First-principles data

At the r2SCAN+rVV10 level, Ti5S2 (I4/mmm) shows a unit-cell volume of 230.0 Å³, a number of atoms in the cell of 14 and a volume per atom of 16.43 Å³.
At the HSE06 hybrid DFT level, CuSiF₆ (P1̄) shows a unit-cell volume of 93.03 Å³ and a number of atoms in the cell of 8.
At the DFT (PBEsol) level, Na2UO3 (C2/m) shows a unit-cell volume of 336.5 Å³, a number of atoms in the cell of 24 and a volume per atom of 14.02 Å³.
At the PET-OMAD-S (machine-learned potential) level, Pd₂GeSb (Pmc2₁) shows a unit-cell volume of 142.6 Å³ and a number of formula units Z of 2.
According to r2SCAN meta-GGA, Pb2HfO6 (P42/mnm) has a unit-cell volume of 244.1 Å³ and a number of formula units Z of 2.
At the HSE06+D3 level, Bi₂S₂BrI (Pmm2) shows a unit-cell volume of 204.2 Å³ and a number of formula units Z of 1.
At the r2SCAN+rVV10 level, Cu₃BrCl₃ (P6₃/m) shows a unit-cell volume of 338.5 Å³, a number of formula units Z of 2 and a volume per atom of 24.18 Å³.
At the MACE-MPA-0+D3(BJ) (machine-learned potential) level, Rb₂TlFeO₄ (I4̄) (remark: not the ground state) shows a unit-cell volume (Z = 2) of 302.1 Å³ and a volume per atom of 18.88 Å³.
According to CAM-B3LYP, Lu₂C₃N₆ (R3̄c) has a unit-cell volume (hexagonal axes, Z = 6) of 1021 Å³ and a volume per atom of 15.48 Å³.
According to HSE06 hybrid DFT, Li₂MgI₄ (Cmmm) has a unit-cell volume of 431.3 Å³ and a number of atoms in the cell of 14.
At the r2SCAN meta-GGA level, ThWN₃ (Pm3̄m) shows a unit-cell volume (Z = 1) of 62.70 Å³.
At the r2SCAN meta-GGA level, MoSbAs (C2/m) shows a unit-cell volume of 228.0 Å³, a number of atoms in the cell of 12 and a volume per atom of 19.00 Å³.
According to AM05, BaPd2Al (P63/mmc) has a unit-cell volume of 185.4 Å³ and a number of atoms in the cell of 8.
According to SevenNet-l3i5 (machine-learned potential), NiAg₃In₂ (P2/m) has a unit-cell volume of 109.3 Å³ and a number of formula units Z of 1.
According to r2SCAN+rVV10, LiAl₂O₂N (Cmc2₁) has a unit-cell volume (Z = 12) of 724.3 Å³ and a volume per atom of 10.06 Å³.
According to r2SCAN meta-GGA, Rh₈Ge (I4/mmm) has a unit-cell volume (18 atoms) of 248.1 Å³.